With PET-MAD-S 1.6 (machine-learned potential), we obtain for rhombohedral CsClF6 [R-3, No. 148] a unit-cell volume (hexagonal axes) of 405.2 Å³, a number of atoms in the cell of 24 and a volume per atom of 16.88 Å³. Calculations on IrPt [C2/m] with CHGNet 0.3.0 (machine-learned potential) yield a cell volume of 121.2 Å³, a number of atoms in the cell of 8 and a volume per atom of 15.15 Å³. Calculations on rhombohedral Hf3N2 [R-3c, No. 167] with PBEsol yield a conventional cell volume (hexagonal axes, 30 atoms) of 406.6 Å³. Calculations on monoclinic DBTTF (C14H8S4) [Cc, No. 9] with r²SCAN+rVV10 yield a conventional cell volume (104 atoms) of 1226 Å³. With r2SCAN, we obtain for tetragonal Zn2Sr2OSe2F2 [I4/mmm, No. 139] a conventional cell volume (18 atoms) of 313.4 Å³. With r2SCAN, we obtain for K2FeAs2 [Ibam] a unit cell volume (20 atoms) of 578.6 Å³. Calculations on triclinic HgSeO2F [P-1, No. 2] with r²SCAN+rVV10 yield a unit cell volume of 172.8 Å³ and a number of formula units Z of 2. With HSE06, we obtain for InAl3As2P2 [P3m1] a volume of the conventional unit cell of 183.3 Å³, a number of atoms in the cell of 8 and a volume per atom of 22.91 Å³. Calculations on YMg2Zn4 [Immm] with r2SCAN yield a cell volume V of 266.6 Å³ and a number of atoms in the cell of 14. Calculations on cubic VLi3Te4 [P-43m, No. 215] with PET-OMAD-S+D3(BJ) (machine-learned potential) yield a cell volume V (Z = 1) of 229.8 Å³. With r2SCAN, we obtain for rhombohedral NaNCO [R3m, No. 160] a unit cell volume (hexagonal axes, 12 atoms) of 165.4 Å³. Calculations on monoclinic ZnRh2Ba2 [C2/c, No. 15] with PET-MAD-S 1.6 (machine-learned potential) yield a unit cell volume of 487.6 Å³, a number of atoms in the cell of 20 and a volume per atom of 24.38 Å³.